First-principles data

compound & symmetry & case & method & result \\
\hline
Nb1 O5 Ta1 & I4/mmm, tetragonal & - & r2SCAN with independent particles and HSE06's gap & high-frequency dielectric constant ε∞ in the independent-particle approximation 4.40; Abbe number Vd 23.4; theoretical maximum solar cell efficiency for a film 500 nm thick 0.2 %; optical absorption coefficient α at 589 nm 0.00 per μm \\
F7 Lu2 Rb1 & Pmmn, orthorhombic & gap: HSE06, wavelength: 589, thickness: 500 & r2SCAN+rVV10 with independent particles and HSE06's gap & high-frequency dielectric constant ε∞ in the independent-particle approximation 2.52 \\
CsPH2 & P21/m & gap: G0W0, wavelength: 589, thickness: 500 & r2SCAN with independent particles and G0W0's gap & high-frequency dielectric constant ε∞ in the independent-particle approximation 2.78 \\
Bi2OCl2F2 & P-1 & gap: HSE06, wavelength: 589, thickness: 500 & r2SCAN+rVV10 with independent particles and HSE06's gap & high-frequency dielectric constant ε∞ in the independent-particle approximation 4.31 \\
I1 Na1 Sn1 Te1 & Pmm2, orthorhombic & - & r2SCAN+rVV10 with independent particles and G0W0's gap & high-frequency dielectric constant ε∞ in the independent-particle approximation 15.89; difference in optical absorption threshold between polarizations 0.25 eV; theoretical maximum solar cell efficiency for a film 500 nm thick 29.2 % \\
CsTaS3 & P63mc & - & r2SCAN+rVV10 with independent particles and HSE06's gap & high-frequency dielectric constant ε∞ in the independent-particle approximation 6.42; difference in optical absorption threshold between polarizations 0.21 eV; theoretical maximum solar cell efficiency for a film 500 nm thick 16.9 %; optical absorption coefficient α at 589 nm 6.78 per μm \\
BiSBr & Pnma & gap: own, wavelength: 589, thickness: 500 & PBE+D3 with independent particles and PBE+D3's gap & high-frequency dielectric constant ε∞ in the independent-particle approximation 8.80 \\
F6 Na3 Tl1 & R3, rhombohedral & gap: HSE06, wavelength: 589, thickness: 500 & r2SCAN with independent particles and HSE06's gap & high-frequency dielectric constant ε∞ in the independent-particle approximation 2.10 \\
Sn1 Zr1 & F-43m, cubic & - & r2SCAN+rVV10 with independent particles and G0W0's gap & high-frequency dielectric constant ε∞ in the independent-particle approximation 19.54; difference in optical absorption threshold between polarizations 0.00 eV; theoretical maximum solar cell efficiency for a film 500 nm thick 15.1 %; optical absorption coefficient α at 1064 nm 10.65 per μm \\
Ba1 Hg1 Se2 & Cmc21, orthorhombic & - & r2SCAN with independent particles and vdW-DF-cx's gap & high-frequency dielectric constant ε∞ in the independent-particle approximation 8.90; difference in optical absorption threshold between polarizations 0.41 eV \\
Br5 K1 Sn2 & I4/mcm, tetragonal & - & r2SCAN+rVV10 with independent particles and HSE06's gap & high-frequency dielectric constant ε∞ in the independent-particle approximation 5.02; Abbe number Vd 11.4; difference in optical absorption threshold between polarizations 0.39 eV; theoretical maximum solar cell efficiency for a film 500 nm thick 2.4 %; optical absorption coefficient α at 589 nm 0.00 per μm \\
Al1 Ga1 O4 Si1 & Pna21, orthorhombic & - & r2SCAN with independent particles and HSE06's gap & high-frequency dielectric constant ε∞ in the independent-particle approximation 3.25; Abbe number Vd 18.5; difference in optical absorption threshold between polarizations 0.09 eV; optical absorption coefficient α at 589 nm 0.00 per μm \\
Br2 Cl2 Se1 & P2/c, monoclinic & - & r2SCAN+rVV10 with independent particles and HSE06's gap & high-frequency dielectric constant ε∞ in the independent-particle approximation 6.11; Abbe number Vd 5.9; difference in optical absorption threshold between polarizations 0.29 eV; theoretical maximum solar cell efficiency for a film 500 nm thick 4.8 %; optical absorption coefficient α at 589 nm 0.00 per μm \\
K1 Sb1 Sn1 & P63mc, hexagonal & - & r2SCAN+rVV10 with independent particles and r2SCAN+rVV10's gap & high-frequency dielectric constant ε∞ in the independent-particle approximation 10.83; difference in optical absorption threshold between polarizations 0.63 eV \\